trigonal BaCa2As2 (No. 164) by r2SCAN+rVV10 -> quadrupole coupling size (Ca) 1.21 MHz, highest NQR line (Ca) 0.260 MHz, field gradient Vzz (As) 1.53 ×10²¹ V/m², field gradient's asymmetry (As) 0.00, quadrupole coupling size (As) 11.5 MHz, highest NQR line (As) 5.75 MHz
orthorhombic CaAu7Ga2Sn2 (No. 65) by DFT-r2SCAN -> quadrupole coupling size (Ga) 8.91 MHz, highest NQR line (Ga) 4.50 MHz, field gradient Vzz (Sn) 15.0 ×10²¹ V/m², field gradient's asymmetry (Sn) 0.73
KLiSiAs2 (C2/m) by DFT-r2SCAN -> quadrupole coupling size (Li) 0.083 MHz, highest NQR line (Li) 0.042 MHz, field gradient Vzz (Si) -0.42 ×10²¹ V/m², field gradient's asymmetry (Si) 0.21
monoclinic TiCoPd (No. 12) by DFT-r2SCAN -> quadrupole coupling size (Co) 24.1 MHz, highest NQR line (Co) 5.06 MHz, field gradient Vzz (Pd) -2.39 ×10²¹ V/m², field gradient's asymmetry (Pd) 0.35, quadrupole coupling size (Pd) 38.1 MHz, highest NQR line (Pd) 11.2 MHz
monoclinic Na2MnTi2Se6 (No. 12) by DFT-r2SCAN -> quadrupole coupling size (Mn) 5.91 MHz, highest NQR line (Mn) 1.60 MHz, field gradient Vzz (Ti) -0.90 ×10²¹ V/m², field gradient's asymmetry (Ti) 0.37, quadrupole coupling size (Ti) 5.39 MHz, highest NQR line (Ti) 1.14 MHz
tetragonal Ba2LuO4 (No. 139) by DFT-r2SCAN -> quadrupole coupling size (Lu) 1164 MHz, highest NQR line (Lu) 249 MHz
tetragonal ZrNiAg (No. 129) by DFT-r2SCAN -> quadrupole coupling size (Ni) 4.24 MHz, highest NQR line (Ni) 2.12 MHz, field gradient Vzz (Ag) -5.02 ×10²¹ V/m², field gradient's asymmetry (Ag) 0.00
orthorhombic ordered Ta0.5Nb0.5Mo7 (No. 65) by DFT-r2SCAN -> quadrupole coupling size (Nb) 9.63 MHz, highest NQR line (Nb) 1.60 MHz
tetragonal NaLaRhH5 (No. 129) by DFT-r2SCAN -> quadrupole coupling size (La) 17.3 MHz, highest NQR line (La) 3.72 MHz, field gradient Vzz (Rh) -5.46 ×10²¹ V/m², field gradient's asymmetry (Rh) 0.00
hexagonal La2O2(CN2) (No. 194) by DFT-r2SCAN -> quadrupole coupling size (N) 0.659 MHz, highest NQR line (N) 0.494 MHz
CaAs2O6 (P63/mcm) by DFT-r2SCAN -> quadrupole coupling size (As) 10.1 MHz, highest NQR line (As) 5.03 MHz, field gradient Vzz (O) -11.4 ×10²¹ V/m², field gradient's asymmetry (O) 0.84, quadrupole coupling size (O) 7.03 MHz, highest NQR line (O) 1.91 MHz
tetragonal CaFeCoAs2 (No. 119) by DFT-r2SCAN -> quadrupole coupling size (As) 48.3 MHz, highest NQR line (As) 25.5 MHz
monoclinic InSbS3 (No. 12) by r2SCAN+rVV10 -> quadrupole coupling size (Sb) 157 MHz, highest NQR line (Sb) 47.0 MHz
cubic Mg3Ni2Si (No. 227) by DFT-r2SCAN -> quadrupole coupling size (Ni) 13.7 MHz, highest NQR line (Ni) 6.87 MHz, field gradient Vzz (Si) -3.47 ×10²¹ V/m², field gradient's asymmetry (Si) 0.00
monoclinic KHgSbS3 (No. 15) by r2SCAN+rVV10 -> quadrupole coupling size (Sb) 403 MHz, highest NQR line (Sb) 121 MHz
tetragonal Ti2PdAu (No. 123) by DFT-r2SCAN -> quadrupole coupling size (Pd) 66.2 MHz, highest NQR line (Pd) 19.9 MHz
orthorhombic NbCoRhIr (No. 47) by DFT-r2SCAN -> quadrupole coupling size (Co) 38.7 MHz, highest NQR line (Co) 7.93 MHz, field gradient Vzz (Rh) 6.50 ×10²¹ V/m², field gradient's asymmetry (Rh) 0.53
orthorhombic ScZr2Cu (No. 71) by DFT-r2SCAN -> quadrupole coupling size (Zr) 41.5 MHz, highest NQR line (Zr) 12.4 MHz, field gradient Vzz (Cu) -0.26 ×10²¹ V/m², field gradient's asymmetry (Cu) 0.64, quadrupole coupling size (Cu) 1.37 MHz, highest NQR line (Cu) 0.730 MHz
tetragonal NaMnSb (No. 129) by DFT-r2SCAN -> quadrupole coupling size (Mn) 7.98 MHz, highest NQR line (Mn) 2.39 MHz, field gradient Vzz (Sb) -2.21 ×10²¹ V/m², field gradient's asymmetry (Sb) 0.00, quadrupole coupling size (Sb) 29.0 MHz, highest NQR line (Sb) 8.71 MHz
CsPuGeSe4 (P-1) by r2SCAN+rVV10 -> quadrupole coupling size (Ge) 10.8 MHz, highest NQR line (Ge) 1.76 MHz
Sc3Pd4Al (I4/mmm) by DFT-r2SCAN -> quadrupole coupling size (Al) 0.628 MHz, highest NQR line (Al) 0.188 MHz
monoclinic SrGa2I8 (No. 12) by r2SCAN+rVV10 -> quadrupole coupling size (Ga) 11.2 MHz, highest NQR line (Ga) 5.61 MHz
monoclinic CaAuGaAl (No. 12) by DFT-r2SCAN -> quadrupole coupling size (Ga) 16.2 MHz, highest NQR line (Ga) 8.47 MHz, field gradient Vzz (Al) -1.08 ×10²¹ V/m², field gradient's asymmetry (Al) 0.78, quadrupole coupling size (Al) 3.84 MHz, highest NQR line (Al) 1.05 MHz
BaSrMnS3 (Pnma) by r2SCAN+rVV10 -> quadrupole coupling size (Sr) 16.7 MHz, highest NQR line (Sr) 2.75 MHz, field gradient Vzz (Mn) -0.81 ×10²¹ V/m², field gradient's asymmetry (Mn) 0.50, quadrupole coupling size (Mn) 6.48 MHz, highest NQR line (Mn) 1.86 MHz